{"compound": "Ag2ZnSiTe4", "space_group": "I-4", "system": "Zn on Si's site, in the growth that favours it most", "method": "r2SCAN+rVV10 with HSE06 band edges", "E_form (E_F at midgap) [eV]": 0.53}
{"compound": "La2 Mg1 Sn2", "space_group": "P4/mbm", "method": "DFT-r2SCAN", "remark": "metallic, and in good metals electrons carry most of the heat", "Pugh's ductility index (B/G)": 1.49, "longitudinal sound velocity v_L [km s⁻¹]": 4.23, "transverse sound velocity [km s⁻¹]": 2.52, "average elastic wave velocity v_m [km s⁻¹]": 2.79, "Debye temperature T_D [K]": 266, "minimum lattice thermal conductivity κ_min [W/m-K]": 0.53}
{"compound": "tetragonal ZnP2", "system": "Se(P), 8b site (0.01, 0.02, 0.37)", "method": "r2SCAN with HSE06 band edges", "PL FWHM (300 K, hole capture, initial charge 0) [eV]": 0.43}
{"compound": "Bi1 Ni1 O6 Pa1", "space_group": "P312", "method": "r2SCAN+U", "effective mass of electrons [m0]": 2.10}
{"compound": "In4 La5 Pt2", "space_group": "Pbam", "method": "DFT-r2SCAN", "La 5d partial density of states at the Fermi level per eV per La atom": 0.79, "La 4f partial density of states at the Fermi level per eV per La atom": 0.094, "Pt 5d partial density of states at the Fermi level per eV per Pt atom": 0.11, "In 5s partial density of states at the Fermi level per eV per In atom": 0.030, "In 5p partial density of states at the Fermi level per eV per In atom": 0.42}
{"compound": "Mg1 Y2 Zn16", "space_group": "R3m", "method": "DFT-r2SCAN", "mean imaginary dielectric constant ε₂ due to interband transitions at wavelengths of 800 to 2500 nm": 49}
{"compound": "Ag1 Cd1 In1 Se3", "space_group": "Cm", "system": "electron carriers", "method": "HSE06 with spin–orbit coupling", "max. power factor/τ (T = 300 K) [×10¹⁰ W/(m K² s)]": 1.2, "max. power factor/τ (T = 600 K) [×10¹⁰ W/(m K² s)]": 3.3, "max. power factor/τ (T = 900 K) [×10¹⁰ W/(m K² s)]": 6.0}
{"compound": "antimonene on In2Se3-tet", "method": "r2SCAN+rVV10 with HSE06 band edges", "CBO (antimonene relative to In2Se3-tet) [eV]": 0.514}
{"compound": "ordered Rb0.5Cs0.5YSe2", "space_group": "P-6m2", "method": "PET-OMAD-S (machine-learned potential)", "frequency of the lowest Γ-point optical mode (negative values denote imaginary frequencies) [cm^-1]": 36.22}
{"compound": "Ag2 Au5 Cu2", "space_group": "C2/m", "method": "DFT-r2SCAN", "Cu 3d partial density of states at the Fermi level per eV per Cu atom": 0.096, "Ag 4d partial density of states at the Fermi level per eV per Ag atom": 0.041, "Au 5d partial density of states at the Fermi level per eV per Au atom": 0.076}
{"compound": "Cu1 Gd2 O4", "space_group": "I4/mmm", "method": "DFT-r2SCAN", "magnetic moment [Bohr magnetons per atom]": 0.00}
{"compound": "pyrochlore Lu2Sn2O7", "method": "r2SCAN+U", "volume [A^3/atom]": 12.4}
{"compound": "Ba(IO3)2·H2O", "space_group": "C2/c", "method": "r2SCAN+rVV10, corrected for spin-orbit coupling", "calculated direct gap E_g^dir [eV]": 4.18}
{"compound": "MgTiIr4Zn2", "space_group": "P4/mmm", "method": "DFT-r2SCAN", "titanium 3d occupation number per atom": 2.8, "centroid of the occupied Ti 3d PDOS (E_F = 0) [eV]": -2.68, "iridium 5d occupation number per atom": 8.3, "centroid of the occupied Ir 5d PDOS (E_F = 0) [eV]": -2.49, "zinc 3d occupation number per atom": 10, "centroid of the occupied Zn 3d PDOS (E_F = 0) [eV]": -6.80}
{"compound": "orthorhombic PrBO3", "system": "Va(Pr)", "method": "r2SCAN with HSE06 band edges", "remark": "further charges may be stable", "FWHM at room temperature of the luminescence from electron capture by a centre of charge -2 [eV]": 0.83}
{"compound": "F5 Ga1 Mg1", "space_group": "C2/c", "system": "-3.6% biaxial (100) strain at constant perpendicular cell length", "method": "MACE-MPA-0 (machine-learned potential)", "energy difference ΔE with respect to the unstrained lattice [meV per atom]": 19.53, "mean in-plane stress (negative in compression) [GPa]": -7.764}